Simulation summary

Cd₅Pb₃S₇Te (Cm) by HSE06 -> average distance from the Pb site to its 4 nearest neighbors 2.859 Å